K6NaF8 (P-31m) was studied in r2SCAN meta-GGA, where its computed band gap equals 0.0 eV.

Within r2SCAN+U+rVV10, NiSnF₄ (C2, #5) is found to have a Curie temperature of 23 K, a mean field temperature of 45 K, a Curie Weiss temperature of -47 K and a magnon bandwidth of 12 meV.

Within r2SCAN meta-GGA, La8Rh5Ag (I-4) is found to have a shear modulus of 15.3 GPa, a Young's modulus of 42.0 GPa, a Poisson ratio of 0.38, a density of 7.69 g/cm³, a hydrostatic bulk modulus of 56.7 GPa and a universal anisotropy index of 0.83.

ZnMnCrTe₃ (P3m1, #156) was studied in r2SCAN+rVV10, where its density equals 6.11 g/cm³, its energy above competing phases equals 35 meV/atom, its cohesive energy equals 3.20 eV/atom and its states at Fermi level equals 0.18 per eV per atom.

Within HSE06 hybrid DFT, migration of the Hf_Sn–V_Sn pair in rutile SnO₂ (net charge -4) (remark: r2SCAN's barrier changed by -0.36 eV from the smaller supercell to the larger, so it may not be converged in the cell's size; r2SCAN's value in the smaller cell, where this and the later corrections are taken, differs from the larger cell's by 0.36 eV; this method missed its lab check) is found to have a migration barrier (along [0 0 1]) of 3.48 eV.

Within r2SCAN meta-GGA, ZnGa₁₁ (P6/mmm, #191) is found to have a permittivity at 633 nm (ε1) of -59 and a permittivity at 633 nm (ε2) of 16.

ScAm₂NbO₆ (P2₁/c, #14) was studied in r2SCAN shifted to the HSE06 gap, where its computed onset above band gap equals 0.07 eV, its onset of direct absorption at 10 per μm equals 1.17 eV, its direct absorption at 589 nm equals 44 per μm and its efficiency of an ideal solar cell 0.5 μm thick by direct absorption equals 25.5 %.

Within r2SCAN+U shifted to the HSE06 gap, Lu₂MgCrO₆ (P1̄, #2) is found to have a computed onset above band gap of 0.10 eV, an onset of direct absorption at 10 per μm of 3.47 eV, a direct absorption at 589 nm of 0.00 per μm and an efficiency of an ideal solar cell 0.5 μm thick by direct absorption of 8.1 %.